First-principles data

Formula; Space group; Case; Theory; Remark; Result
Zr5CS5; C2/m; -; DFT-r2SCAN; -; "interband part of Im ε(ω) at a photon energy of 0.5 eV 12; interband part of Im ε(ω) at a photon energy of 0.75 eV 11; interband part of Im ε(ω) at a photon energy of 1 eV 17; interband part of Im ε(ω) at a photon energy of 1.25 eV 16; interband part of Im ε(ω) at a photon energy of 1.5 eV 21; interband part of Im ε(ω) at a photon energy of 2 eV 13"
X2-Y2SiO5; C2/c; -; DFT-r2SCAN; -; "Y 4d PDOS per atom integrated over occupied states 1.1; DOS-weighted average of E − E_VBM over occupied Y 4d states -2.33 eV; Si 3p PDOS per atom integrated over occupied states 0.9; DOS-weighted average of E − E_VBM over occupied Si 3p states -3.79 eV; O 2p PDOS per atom integrated over occupied states 5.0; DOS-weighted average of E − E_VBM over occupied O 2p states -1.96 eV"
InWO4; Cmmm; (331) surface, ending in O over InWO2, from the bulk band edges; r2SCAN+U; -; VBM depth below vacuum 6.75 eV
HfTi3N4; Pm-3m; dilute Al solute; DFT-r2SCAN; "it replaces Hf; with a chemical potential of -2.08 eV for the replaced atom"; heat of solution ΔH_sol from the pure element -0.68 eV
BaNiCuZn; R3m; -; DFT-r2SCAN; -; "Zn-site Vzz 8.97 ×10²¹ V/m²; ηQ(Zn) 0.00; unsigned quadrupole coupling constant (QCC) of Zn 26.5 MHz; highest NQR transition frequency for Zn 7.94 MHz"
nickel manganite; Fdd2; -; r2SCAN+U shifted to the HSE06 gap; -; "refractive index na at 589 nm 2.36; index of refraction for b-polarized light (589 nm) 2.08; refractive index n in the crystallographic c direction at λ = 589 nm 2.35"
Na2Si2S5; Cmcm; -; DFT-r2SCAN; -; "Fröhlich α (electrons) 4.33; polaron binding energy for electrons 106 meV; average energy of the polar longitudinal-optic modes 23 meV"
Tl4HgU3O12; Im-3m; -; DFT-r2SCAN; -; "electron effective mass for density of states calculations 7.0 m0; electron effective density of states (Nc) at 300 K 4.6e+20 per cm³; energy difference between the first and second conduction bands 0.00 eV; effective mass of a hole (m*h) 1.0 m0; hole DOS effective mass 2.3 m0; 300 K effective density of valence-band states NV 8.6e+19 per cm³"